Computed values

monoclinic InSn4Bi (C2/m, monoclinic) was studied in r2SCAN, where its reflectivity for light of wavelength 450 nm equals 81 %, its reflectivity for light of wavelength 550 nm equals 83 %, its reflectivity for light of wavelength 633 nm equals 83 % and its reflectivity for light of wavelength 650 nm equals 83 %.
tetragonal BaCuCmO2(BO3) (P4bm, tetragonal) was studied in r2SCAN+U, where its net magnetic moment equals 0.00 μB per formula unit.
Within r2SCAN, MnNi2Rh3 (Cmmm) is found to have a manganese 3d density of states at the Fermi energy per eV per manganese atom of 0.37, a nickel 3d density of states at the Fermi energy per eV per nickel atom of 1.04 and a rhodium 4d density of states at the Fermi energy per eV per rhodium atom of 1.15.
trigonal MgZn3Se2Te2 (P3m1, trigonal) ((0001) plane strained biaxially by -2.4%) was studied in SevenNet-0 (machine-learned potential), where its wavenumber of the lowest-lying optical phonon at the Brillouin zone centre (negative if imaginary) equals 19.42 cm^-1.
CsPdPuCl6 (P312) was studied in r2SCAN+U, where its energy above hull (E_hull) equals 55 meV per atom and its crystallographic density D_x equals 3.65 g/cm³.
Within r2SCAN+rVV10 with HSE06 band edges, the NbSb2(20-1)/CaMoO4(001) interface (remark: this method failed a lab check: a barrier's change between two metals on one substrate) is found to have a barrier height Φ_Bn of 0.695 eV and a barrier height Φ_Bp of 4.12 eV.
Within r2SCAN+rVV10, triclinic C13H18BrNO2 (P-1, triclinic) is found to have a ΔE_f of -0.22 eV/atom.
Within r2SCAN, trigonal ScAg3Zn8 (P3m1, trigonal) (remark: metallic, and in good metals electrons carry most of the heat) is found to have a B/G of 2.75, a P-wave velocity V_P of 4.24 km/s, a shear wave velocity of 2.10 km/s, a Debye velocity of 2.36 km/s, a θ_Debye of 282 K and a minimum phonon thermal conductivity of 0.76 W m-1 K-1.
monoclinic La8MgCo2 (C2/m, monoclinic) was studied in r2SCAN, where its lanthanum 5d density of states at the Fermi energy per eV per lanthanum atom equals 0.94, its lanthanum 4f density of states at the Fermi energy per eV per lanthanum atom equals 0.10 and its cobalt 3d density of states at the Fermi energy per eV per cobalt atom equals 0.38.
stannite copper manganese tin selenide was studied in r2SCAN, where its root mean square atomic displacement (Se, ∥ c, 298 K) equals 0.107 Å and its r.m.s. amplitude of thermal vibration of Se transverse to the c-axis at T = 298 K equals 0.110 Å.
Within r2SCAN+rVV10, triclinic C6H13Cl2NO2PtS (P-1, triclinic) is found to have an E_coh (SOC) of 4.04 eV/atom.
Within r2SCAN+rVV10, the NiAl(110)/Na2S(111) interface is found to have a shortest interatomic distance across the interface of 2.42 Å and an interface dipole of 2.00 eV.
Al/Al2O3 was studied in r2SCAN (remark: a learned potential made the glass; this method failed a lab check: effective work function on HfO₂), where its eWF equals 3.76 eV.
Within HSE06, monoclinic CsCe(CO3)2 (C2/c, monoclinic) is found to have a magnitude of the largest Ce magnetic moment within atomic spheres of 0.95 μB.
orthorhombic YSc4Sb5 (Immm, orthorhombic) was studied in r2SCAN+rVV10, where its interband ε_2 at 3 eV equals 14 and its interband ε_2 at 5 eV equals 8.0.
Within r2SCAN+SOC, conduction electrons in monoclinic Ba6Te5Se (C2/m, monoclinic) is found to have a S (900 K, doping 1e+18 cm⁻³) of -630 uV/K, a S (900 K, doping 1e+19 cm⁻³) of -432 uV/K, a S (900 K, doping 1e+20 cm⁻³) of -239 uV/K and a S (900 K, doping 1e+21 cm⁻³) of -83 uV/K.
Within r2SCAN+rVV10, tetragonal LaSbTe (P4/nmm, tetragonal) (remark: has imaginary modes; without LO-TO splitting) is found to have a highest Γ-point phonon frequency of 140 cm^-1.
orthorhombic Ti4Co3Cu (Pmmm, orthorhombic) was studied in PBEsol, where its wavenumber of the lowest-lying optical phonon at the Brillouin zone centre (negative if imaginary) equals -42.24 cm^-1.
A Tm_Ba center in cubic Ba2TmNbO6 (Fm-3m, cubic) (in the growth environment that most promotes this defect) was studied in r2SCAN with HSE06 band edges (remark: further charges may be stable), where its charge-state +1 formation energy (E_F at the VB maximum) equals -1.88 eV and its charge-state 0 formation energy (E_F at the VB maximum) equals 2.03 eV.
monoclinic C14H21NO3 (P21, monoclinic) was studied in r2SCAN+rVV10, where its N-site V_zz equals 2.52 ×10²¹ V/m², its EFG asymmetry parameter η at the N site equals 0.30, its unsigned quadrupole coupling constant (QCC) of N equals 1.25 MHz and its highest N NQR frequency equals 1.03 MHz.
Within HSE06+SOC, electrons in SrO2 (C2/c) is found to have a highest power factor normalised by the relaxation time at 300 K of 10 ×10¹⁰ W/(m K² s), a highest power factor normalised by the relaxation time at 600 K of 25 ×10¹⁰ W/(m K² s) and a highest power factor normalised by the relaxation time at 900 K of 44 ×10¹⁰ W/(m K² s).
Within r2SCAN, orthorhombic CeNiSnH (Pnma, orthorhombic) is found to have a g(E_F) of 0.53 per eV per atom.
orthorhombic Freon 12 (Fdd2, orthorhombic) was studied in PET-MAD-S 1.6+D3(BJ) (machine-learned potential), where its ΔE_f equals -1.15 eV/atom.
Within r2SCAN with HSE06 band edges, largely disordered BaHf/Al2O3 (remark: a learned potential made the glass; doubtful) is found to have a barrier height Φ_Bp of 5.528 eV.
Within r2SCAN+rVV10, Na2In2TeS3 (C2) is found to have an average electron effective mass of 0.28 m₀.
Within r2SCAN, PdAg7 (Fm-3m) is found to have an interband ε_2 at 0.5 eV of 191, an interband ε_2 at 0.75 eV of 53, an interband ε_2 at 1 eV of 16, an interband ε_2 at 1.25 eV of 6.9, an interband ε_2 at 1.5 eV of 5.1 and an interband ε_2 at 2 eV of 6.6.
A neutral Mg vacancy (next to 4 Mg and 12 Zn) in Mg3ScZn8 (P3m1) (36-atom cell) was studied in r2SCAN, where its mean radial displacement of the defect's first coordination shell (positive outward) equals -0.033 Å and its maximum host-atom displacement Δr_max equals 0.182 Å.
TaIr4Ge (I4/mmm) was studied in r2SCAN, where its crystallographic density D_x equals 19.31 g/cm³, its formation energy with respect to competing phases equals 162 meV per atom, its cohesive energy per atom equals 7.17 eV/atom and its total density of states (TDOS) at E_F equals 0.33 per eV per atom.
Within HSEsol, an orthorhombic CaRhBi(100) slab (Pnma, orthorhombic) (3.6 Å thick film) (remark: doubtful: this k-mesh is coarse for a metal) is found to have a surface ionisation energy of 3.76 eV.
Within PBEsol, tetragonal CuBiS2 (I-42d, tetragonal) is found to have a wavenumber of the lowest-lying optical phonon at the Brillouin zone centre (negative if imaginary) of -26.95 cm^-1.
Within r2SCAN with HSE06 band edges, a Mg_Cu center in monoclinic CuCdGaS3 (Cm, monoclinic) (in the growth environment that most promotes this defect) is found to have a charge-state +1 formation energy (E_F at the VB maximum) of -0.58 eV and a charge-state 0 formation energy (E_F at the VB maximum) of 0.82 eV.
Within r2SCAN+rVV10, rhombohedral Rb3Sc3ThTe8 (R-3m, rhombohedral) is found to have an energy above hull (E_hull) of 7 meV per atom, a cohesive energy per atom of 4.23 eV/atom, a crystallographic density D_x of 5.00 g/cm³ and a formation energy E_f calculated with spin–orbit coupling (SOC) of -1.455 eV/atom.